Computed values

Crystal; Symmetry; System; Functional; Remark; Result
AcF₂I; P3̄m1, no. 164; uniaxially strained by -1.6% along [11̄00]; r2SCAN+D3(BJ); without LO-TO splitting; top optical phonon 340 cm-1
ordered GaP₀.₇₅As₀.₂₅; P3m1, no. 156; (112̄0) plane strained biaxially by +0.5%; r2SCAN meta-GGA; -; strain normal to the (11-20) plane -0.250 %
FrS₈Sc₅; C2/m, no. 12; -; r2SCAN meta-GGA; -; "hole mass (at 4° from a) 0.41 m_e; hole mass (along b) 0.80 m_e; hole mass (at 4° from the normal to the ab plane) 6.7 m_e"
Ir₇NiRh₄; P1̄, no. 2; -; r2SCAN meta-GGA; -; "field gradient Vzz (Ni) -1.01 ×10²¹ V/m²; quadrupole coupling size (Ni) 3.94 MHz; highest NQR line (Ni) 1.99 MHz"
CuMgSbSe₃; P2₁/m, no. 11; -; r2SCAN meta-GGA; -; "permittivity at 633 nm (ε1) 17; permittivity at 633 nm (ε2) 3.9"
CsIrGe; P4/nmm; -; r2SCAN+rVV10; -; net moment 0.04 μB/atom
FeNi₁₄Rh; Amm2, no. 38; -; r2SCAN+SOC; -; "magnetic hardness parameter 0.48; bound on the energy product 180 kJ/m³; spin magnetisation 0.95 T"
Na₂S₆Sr₃Th; C2/m, no. 12; -; r2SCAN+rVV10; -; "mean Bader basin volume (Na) 9.5 Å³; mean Bader basin volume (Sr) 18.6 Å³; mean Bader basin volume (Th) 21.1 Å³; mean Bader basin volume (S) 35.0 Å³"
ZnNi5; P6/mmm; -; DFT-LDA; doubtful: it includes the strain energy of another functional's geometry; energy of formation 0.18 eV/atom
CuEuFS; P4/nmm, no. 129; -; Hartree-Fock; -; net moment 1.75 μB/atom
BCrMgO₄; Pnma, no. 62; -; r2SCAN+U; -; "mean Bader charge (Mg) 1.77 e; mean Bader charge (Cr) 1.85 e; mean Bader charge (B) 2.42 e; mean Bader charge (O) -1.51 e"
Cu₃Te₄Zn; P4̄3m, no. 215; -; r2SCAN meta-GGA; -; volume 24.0 Å³/atom
As₃Rb₂; Fmmm, no. 69; -; r2SCAN+rVV10; -; "electron mass (along c) 0.46 m_e; electron mass (along a) 1.0 m_e; electron mass (along b) 1.3 m_e"
GaO₆PaSn; P3̄1c, no. 163; -; r2SCAN meta-GGA; -; "energy above hull 49 meV/atom; cohesive energy 5.93 eV/atom; density 7.70 g/cm³; formation energy with spin-orbit coupling -2.661 eV/atom"
BaCo₄InO₇; P1, no. 1; -; HSE06 hybrid DFT; -; "electronic permittivity 4.63; refractive index 2.15; birefringence 0.061; reflectance below the gap 0.134; electronic polarisability 22.3 Å³ per formula unit"
Sc6Ru5Pt; Cmmm; -; r2SCAN meta-GGA; -; "states at the Fermi level per eV per atom of its element (Sc 3d) 0.42; states at the Fermi level per eV per atom of its element (Ru 4d) 0.42; states at the Fermi level per eV per atom of its element (Pt 5d) 0.12"